Compound & Space group & Functional & Result \\
\hline
LaAgZnGa$_2$ & I-4m2 & GGA-PBEsol & conventional cell volume 197.1 Å³; number of formula units Z 2 \\
Ga$_3$Al$_2$InN$_3$P$_3$ & P31m & MS2 & conventional cell volume (12 atoms) 193.5 Å³ \\
LaPd$_2$In & R-3m & r²SCAN & conventional cell volume (hexagonal axes) 268.0 Å³; number of atoms in the cell 12 \\
CoPt$_2$Cu$_2$ & R3m & GGA-PBEsol & conventional cell volume (hexagonal axes) 194.1 Å³; number of atoms in the cell 15; volume per atom 12.94 Å³ \\